Formula	Symmetry	System	Functional	Remark	Result
CsPtNpS3	Cmcm	-	hybrid DFT (HSE06)	-	calculated band gap 0.0 eV
Ag2MnCl6	No. 148	-	r2SCAN+U+rVV10	-	effective density of valence states at 300 K 2.3e+20 per cm³; distance to the next valence band of its spin 0.00 eV; distance to the valence top of the other spin 0.01 eV
LiBiSe2	No. 227	-	r2SCAN, of the electrons alone, at long wavelengths	-	birefringence 0.000; refractive index 3.233
PbSe3(10-1) surface	No. 11	terminated by Se over Se and Pb	r2SCAN+rVV10	-	tensile surface stress averaged over directions 0.1 N/m
CaSc2ZrO6	R3	-	DFT (r2SCAN)	-	largest Pockels coefficient 3.05 pm/V; largest n3r 26.3 pm/V; largest n3r over the permittivity along the field 1.51 pm/V
ordered AuIn0.5Al1.5	No. 115	-	DFT (r2SCAN)	-	volume 19 Å³ per atom
Cs3Ru2OCl10	I4/mmm	-	r2SCAN+rVV10	-	nearest neighbours (Ru–O) 1.81 Å; nearest neighbours (Ru–Cl) 2.34 Å; nearest neighbours (Cs–Cl) 3.42 Å
LaMoBO6	No. 4	-	DFT (r2SCAN)	-	elastic constant (C11) 168 GPa; elastic constant (C12) 51.2 GPa; elastic constant (C13) 77.8 GPa; elastic constant (C22) 155 GPa; elastic constant (C23) 83.5 GPa; elastic constant (C33) 169 GPa
AgGaAl5	P4/mmm	-	DFT (r2SCAN)	-	plasma frequency 9.01 eV; rms Fermi velocity 11.6 ×10⁵ m/s; resistivity times mean free path 7.52 ×10⁻¹⁶ Ω m²; lowest plasma frequency 7.70 eV; highest plasma frequency 9.60 eV; resistivity times mean free path along best axis 6.76 ×10⁻¹⁶ Ω m²
Ta2RhGa3	No. 194	-	DFT (r2SCAN)	-	interband ε2 (3 eV) 17; interband ε2 (5 eV) 13
YPdBC(100) surface	No. 129	7.4 Å thick	hybrid DFT (HSE06)	doubtful: it includes the strain energy of another functional's geometry	surface energy 1.8 J/m²
NbSe2(0001) (P6_3/mmc)/Cu(111) (Fm-3m)	-	-	r2SCAN+rVV10	-	work of separation 1.51 J/m²; shortest distance across 2.36 Å; contact potential 0.831 eV
Co3Pd	No. 139	-	DFT (r2SCAN)	-	colour CIELAB (L*) 84; colour CIELAB (a*) 3; colour CIELAB (b*) -1; colour CIELAB (C*) 3
C22H26Cd2N8O18	No. 2	-	r2SCAN+rVV10	-	bulk modulus 23 GPa
AgCu2PSe4	No. 121	-	r2SCAN + spin-orbit coupling	The undoped crystal's own electrons and holes change the coefficient by 10 μV/K or more up to 10¹⁸ per cm³ at 600 K and up to 10¹⁹ at 900 K, and the second set's often at heavier doping and lower temperature too. Those values, of which some even have their sign reversed, hang on the gap, and on giving electrons and holes the same relaxation time. r2SCAN usually makes a gap too narrow. HSE06 gives these bands a gap of 1.22 eV	undoped carriers of each sign (300 K) 1.8e+14 per cm³; undoped carriers of each sign (600 K) 1.2e+17 per cm³; undoped carriers of each sign (900 K) 2.2e+18 per cm³
Zr2PtCu	P21/m	-	DFT (r2SCAN)	-	elastic constant (C46) 4.7 GPa
MgPuF6	No. 225	-	DFT (r2SCAN)	-	calculated least direct gap 1.53 eV; calculated band gap with spin-orbit coupling 1.30 eV
amorphous Si4O5N2	-	F on O's site	hybrid DFT (HSE06)	this method missed its lab check in oxides; a learned potential made the glass; HSE06 spreads holes too much in silica; only 3 of 6 sites gave a value; often inside a band	standard deviation over sites of the vertical level above valence band (charge 0 to -1) 0.32 eV
Cs3Cd2PuBr9	P-3m1	-	r2SCAN+rVV10	-	states at Fermi level with spin-orbit coupling 0.29 per eV per atom
Fe2C7O7S2	Pnma	-	r2SCAN+rVV10	-	magnetic moment 0.0 μB per atom
La2PtAl6Si4(10-11) surface	No. 166	10.8 Å thick	mBEEF	-	density of states within about 0.2 eV of the Fermi level 0.279 states/eV per atom
Zr3InCN	No. 164	-	DFT (r2SCAN)	-	electrons per atom (filled shells, C 2p) 3.3; band centre from the Fermi level (filled shells, C 2p) -3.08 eV; electrons per atom (filled shells, N 2p) 4.1; band centre from the Fermi level (filled shells, N 2p) -5.22 eV
Nb2O2(Se2O5)(SeO3)2	No. 7	fluorine substituting for oxygen (FO), Wyckoff position 2a at (0.59, 0.1, 0.33), chemical potentials most favourable to the defect	r2SCAN with HSE06 band edges	-	formation energy with Fermi level at valence band top (charge +1) -1.39 eV; formation energy with Fermi level at valence band top (charge 0) 1.60 eV; formation energy with Fermi level at valence band top (charge -1) 4.02 eV
Sc2Ni2Si	No. 15	-	DFT (r2SCAN)	-	permittivity at 633 nm (ε1) -1.5; permittivity at 633 nm (ε2) 17